DFT results

Q: What does r²SCAN+rVV10 give for C10H10O4 [P21/c]?
A: The volume of the unit cell is 448.3 Å³ and the number of atoms in the cell is 48.

Task: estimate the r²SCAN+rVV10 result for Co2PtNb4Se12 [C2/m].
Answer: volume of the unit cell (38 atoms) 810.2 Å³ and volume per atom 21.32 Å³